Fe$_{2}$In$_{3}$GaSe$_{8}$ (C2); HSE06 (remark: another spin order may be lower); total spin moment per formula unit: 8.00 μB
Na$_{3}$Zr$_{4}$Se$_{7}$ (C2/m); r²SCAN; total spin moment per formula unit: 0.00 μB
Cu$_{3}$In$_{2}$FeS$_{6}$ (C2); r²SCAN (remark: not the ground state); total spin moment per formula unit: 4.90 μB
MgZn4InAlO8 (P2/m); r²SCAN; total spin moment per formula unit: 0.00 μB
FeNi$_{9}$Pd$_{2}$ (P4/mmm); TM (remark: another spin order may be lower); total spin moment per formula unit: 9.45 μB
NaLi$_{2}$MoF$_{6}$ (R3); r²SCAN (remark: the magnetic order is undecided); total spin moment per formula unit: 3.0 μB
CsCrSe2 (R-3m); GGA-PBEsol (remark: other calculations of this phase find no net moment); total spin moment per formula unit: 3.0 μB
mu-Mo$_{6}$Co$_{7}$; HLE17; total spin moment per formula unit: 11.82 μB
Nd3GaO6 (Cmc21); HSE06 (remark: 4f moments left out); total spin moment per formula unit: 0.00 μB
CuPt$_{2}$Se$_{4}$ (P2/m); r2SCAN+rVV10; total spin moment per formula unit: 0.00 μB
GdCuO3 (R-3c); WC (remark: other calculations of this phase find no net moment); total spin moment per formula unit: 6.98 μB
Li$_{2}$Ni$_{12}$P$_{7}$ (P$\bar{6}$); r²SCAN; total spin moment per formula unit: 0.00 μB
AcBiSe (P4/nmm); r2SCAN+rVV10; total spin moment per formula unit: 0.00 μB
LuB$_{4}$ (P4/mbm); r2SCAN+rVV10; total spin moment per formula unit: 0.00 μB
Np$_{2}$AsPo (R$\bar{3}$m); GGA-PBE; total spin moment per formula unit: 4.2 μB
Sr$_{2}$GaCrO$_{5}$ (Ima2); r2SCAN+U; total spin moment per formula unit: 0.00 μB
BaYAlTiO$_{6}$ (Pc); r²SCAN; total spin moment per formula unit: 0.00 μB
LiTlCl$_{4}$ (C2/m); r2SCAN+rVV10; total spin moment per formula unit: 0.00 μB
Ti2FeSi2 (C2/m); r²SCAN; total spin moment per formula unit: 0.00 μB
BiTaO$_{4}$ (Pnc2); r2SCANh; total spin moment per formula unit: 0.00 μB
Co2PtNi2 (R3m); r²SCAN (remark: another spin order may be lower); total spin moment per formula unit: 5.49 μB
SrMg$_{2}$P$_{2}$ (I4/mmm); r²SCAN; total spin moment per formula unit: 0.00 μB
Cu$_{2}$SiTe$_{3}$ (Imm2); r²SCAN; total spin moment per formula unit: 0.00 μB
HI$_{2}$O$_{5}$F (P1); r2SCAN+rVV10; total spin moment per formula unit: 0.00 μB
Cs2CdZnAu2Te4 (C222); r2SCANh; total spin moment per formula unit: 0.00 μB
MnCuZnAl (P4mm); r²SCAN (remark: another spin order may be lower); total spin moment per formula unit: 2.93 μB
CuInSn$_{3}$S$_{8}$ (R3m); r2SCAN+rVV10; total spin moment per formula unit: 0.00 μB
WFe$_{2}$B$_{3}$ (C2/m); r²SCAN (remark: another spin order may be lower); total spin moment per formula unit: 4.29 μB
ZrTi$_{2}$C (P$\bar{3}$m1); r²SCAN; total spin moment per formula unit: 0.00 μB
AgGaAl$_{2}$C (R$\bar{3}$m); r²SCAN; total spin moment per formula unit: 0.00 μB
YCoRhGe$_{2}$ (I$\bar{4}$m2); r²SCAN; total spin moment per formula unit: 0.00 μB
BiFeO$_{3}$ (Pm); HSEsol (remark: not the ground state); total spin moment per formula unit: 5.0 μB